Simulation summary

WTeCl9 (P-1)
functional: r²SCAN+U+rVV10
C11: 24.2 GPa
C12: 8.9 GPa
C13: 6.3 GPa
C22: 21.9 GPa
C23: 10.7 GPa
C33: 24.5 GPa

Ag5ZnAl6 (C2/m)
functional: r2SCAN
C11: 134 GPa
C12: 92.5 GPa
C13: 64.9 GPa
C22: 124 GPa
C23: 62.9 GPa
C33: 200 GPa

Ti2FeSi2 (C2/m)
functional: r2SCAN
C46: -11.4 GPa

K3AlO3 (C2/m)
functional: r2SCAN
C46: 8.4 GPa

tin dibromide (P63/m)
functional: r²SCAN+rVV10
C11: 22.1 GPa
C12: 7.2 GPa
C13: 12.6 GPa
C33: 38.6 GPa
C44: 14.6 GPa

Ca2Ir2Sb (C2/c)
functional: r2SCAN
C11: 165 GPa
C12: 65.7 GPa
C13: 77.9 GPa
C22: 119 GPa
C23: 56.3 GPa
C33: 151 GPa

AuIn2 (Fm-3m)
functional: r2SCAN
C11: 91.8 GPa
C12: 55.6 GPa
C44: 24.8 GPa

KAg2PSeS3 (Cm)
functional: r2SCAN
C11: 36.1 GPa
C12: 31.0 GPa
C13: 33.1 GPa
C22: 80.1 GPa
C23: 31.7 GPa
C33: 81.7 GPa